First-principles data

According to r2SCAN+rVV10 shifted to the HSE06 gap, C16H10N4O2 [P-1, #2] has a refractive index at long wavelengths of 1.87, an electronic permittivity of 3.49, a refractive index at 589 nm of 1.94, a birefringence at long wavelengths of 0.315, a birefringence at 589 nm of 0.367 and a Abbe number of 16.